Simulation summary

Ti-Ni-Pd-Al compound Ti5Ni3Pd3Al in No. 44 by DFT-r2SCAN -> unit-cell volume 341.8 Å³, number of formula units Z 2